DFT results

When CsSrNpBr6 (P-31c, No. 163) is calculated with r2SCAN+U, the total magnetic moment is 4.00 μB per formula unit.
We ran DFT-r2SCAN on LaYIr3Si (R-3m, No. 166) and found that its total magnetic moment is 0.00 μB per formula unit.
We ran DFT-r2SCAN on NaY7C4 (P-6m2, No. 187) (remark: the magnetic order is undecided) and found that its total magnetic moment is 0.28 μB per formula unit.
When Cr2WMoO8 (P2) is calculated with DFT-r2SCAN (remark: the magnetic order is undecided), the total magnetic moment is 0.00 μB per formula unit.
When L10 iron platinum (P4/mmm, No. 123) is calculated with HSEsol, the total magnetic moment is 3.7 μB per formula unit.
When V2S5 (C2/c) is calculated with DFT-PBEsol (remark: another spin order may be lower), the total magnetic moment is 3.70 μB per formula unit.
We ran MS2 on WVS4 (P-6m2, No. 187) (remark: another spin order may be lower) and found that its total magnetic moment is 0.92 μB per formula unit.
When 1T-germanium ditelluride (P-3m1, No. 164) is calculated with r2SCAN+D4, the total magnetic moment is 0.00 μB per formula unit.
We ran optB86b-vdW on beta-gold monoselenide and found that its total magnetic moment is 0.00 μB per formula unit.
When Fe3Co2 (Fmmm, No. 69) is calculated with PBEsol+SOC (remark: another spin order may be lower), the total magnetic moment is 10.99 μB per formula unit.
We ran PBE+U on CoNi3Ge2O8 (Pmc21) and found that its total magnetic moment is 0.00 μB per formula unit.
We ran DFT-r2SCAN on Ni5Pd3 (P4/mmm, No. 123) and found that its total magnetic moment is 4.50 μB per formula unit.
We ran DFT-r2SCAN on Cs2NaAgF6 (Fm-3m, No. 225) and found that its total magnetic moment is 0.00 μB per formula unit.
When H2S3O4Cl8 (C2) is calculated with r2SCAN+D4, the total magnetic moment is 0.00 μB per formula unit.
We ran r2SCAN+U+rVV10 on K3Mn2SnCl9 (P-3m1, No. 164) and found that its total magnetic moment is 0.00 μB per formula unit.
We ran r2SCAN+rVV10 on CdIn2SnP4 (I-42m, No. 121) and found that its total magnetic moment is 0.00 μB per formula unit.